DFT results

When Pt8Ge2B (C2/m) is calculated with DFT-r2SCAN, the permittivity at 633 nm (ε1) is -3.2 and the permittivity at 633 nm (ε2) is 21. When ScZrRhIr (F$\bar{4}$3m) is calculated with DFT-r2SCAN, the permittivity at 633 nm (ε1) is -2.2 and the permittivity at 633 nm (ε2) is 11. When hexagonal Laves phase ZrAl$_2$ is calculated with DFT-r2SCAN, the permittivity at 633 nm (ε1) is 4.7 and the permittivity at 633 nm (ε2) is 24. We ran DFT-r2SCAN on Cu3Ag (P-1) and found that its permittivity at 633 nm (ε1) is -10 and its permittivity at 633 nm (ε2) is 6.3. When CaNiAs (P-6m2) is calculated with DFT-r2SCAN, the permittivity at 633 nm (ε1) is -2.0 and the permittivity at 633 nm (ε2) is 7.3. We ran DFT-r2SCAN on NiAuBi (F$\bar{4}$3m) and found that its permittivity at 633 nm (ε1) is -5.0 and its permittivity at 633 nm (ε2) is 28. When HoRhGe (Pnma) is calculated with DFT-r2SCAN, the permittivity at 633 nm (ε1) is 5.8 and the permittivity at 633 nm (ε2) is 13. We ran DFT-r2SCAN on Zr$_3$PtO (Cmcm) and found that its permittivity at 633 nm (ε1) is 1.1 and its permittivity at 633 nm (ε2) is 24. We ran DFT-r2SCAN on Sr$_2$Pd$_3$PtZn$_4$ (P$\bar{4}$m2) and found that its permittivity at 633 nm (ε1) is -13 and its permittivity at 633 nm (ε2) is 15. We ran r2SCAN+rVV10 on Sn6SeS5 (C2/m) and found that its permittivity at 633 nm (ε1) is 20 and its permittivity at 633 nm (ε2) is 28. When SrMg$_3$Al (P2$_1$/m) is calculated with DFT-r2SCAN, the permittivity at 633 nm (ε1) is -13 and the permittivity at 633 nm (ε2) is 26. When MgNiCu$_4$Zn$_2$ (P4/mmm) is calculated with DFT-r2SCAN, the permittivity at 633 nm (ε1) is -13 and the permittivity at 633 nm (ε2) is 16.